Simulation summary

crystal  space group  system  theory  remark  result
tetragonal AgNaF4  I4/mcm  (100) slab  r2SCAN  -  surface energy 0.30 J/m²
monoclinic InScN2  P2/m  -  r2SCAN+rVV10  doubtful: it includes the strain energy of another functional's geometry  formation energy -1.13 eV per atom
monoclinic Nd4S3Br6  C2/c  -  r2SCAN+rVV10  -  bulk modulus 52 GPa
Sc2AlN3  Cmc21  -  LDA  -  calculated smallest direct gap 0.695 eV
Heusler Co2MnGe  -  (001) plane strained biaxially by -4.5%  HSE06  -  lowest optical phonon at the zone centre (negative if imaginary) 211.8 cm⁻¹
hexagonal ReLa3O6Cl3  P63/m  -  r2SCAN  -  quadrupole coupling size (Re) 3947 MHz; highest NQR line (Re) 1184 MHz; field gradient Vzz (O) 6.22 ×10²¹ V/m²; field gradient's asymmetry (O) 0.99; quadrupole coupling size (O) 3.85 MHz; highest NQR line (O) 1.02 MHz
CsCl-type RhY  -  -  r2SCAN  -  wavelength (dip in reflectance) 470 nm; reflectance (dip in reflectance) 31 %
tetragonal AuRh2Ti2  P4/mbm  -  r2SCAN  -  resistivity times mean free path along worst axis 15.2 ×10⁻¹⁶ Ω m²
orthorhombic YLaSe3  Pnma  -  PET-OMat-S+D3(BJ) (machine-learned potential)  -  shear modulus (Hill average) 23.40 GPa; Young's modulus (Hill average) 61.80 GPa; Poisson's ratio (Hill average) 0.321; longitudinal speed of sound in a polycrystal 3.972 km/s; transverse speed of sound in a polycrystal 2.042 km/s; elastic Debye temperature 225.6 K
monoclinic MgB2F8  C2/m  2D slab, 1 monolayer  rVV10  -  formation energy -3.10 eV per atom
monoclinic Si2Te3S  Cm  -  r2SCAN + SOC  The undoped crystal's own electrons and holes change the coefficient by 10 μV/K or more up to 10¹⁹ per cm³ at 900 K, and the second set's often at heavier doping and lower temperature too. Those values hang on the gap, and on giving electrons and holes the same relaxation time. r2SCAN usually makes a gap too narrow. HSE06 gives these bands a gap of 1.38 eV  undoped conductivity over relaxation time (600 K) 0.00093 ×10¹⁸ per Ω m s; undoped conductivity over relaxation time (900 K) 0.032 ×10¹⁸ per Ω m s
monoclinic Mn3ZnO6  P21/c  -  r2SCAN+U  -  nearest neighbours (Mn–O) 1.85 Å; nearest neighbours (Zn–O) 1.86 Å
orthorhombic Bi8ZnBa4  Pmm2  -  r2SCAN+rVV10  -  mean Bader basin volume (Ba) 28.8 Å³; mean Bader basin volume (Zn) 18.5 Å³; mean Bader basin volume (Bi) 40.0 Å³
rhombohedral MoSc6O12  R-3  -  HSE06  -  calculated least direct gap 3.93 eV; calculated band gap with spin-orbit coupling 3.79 eV
tetragonal In2Ni9Ta  P4/mmm  -  r2SCAN + SOC  -  spin magnetisation 0.06 T
Ta5Si2.25Ga0.75  I4/mcm  randomly mixed alloy  r2SCAN  -  mixing energy -24.6 meV/atom; interaction parameter -0.350 eV per shared site; density 13.24 g/cm³; volume above Vegard's law 0.0 %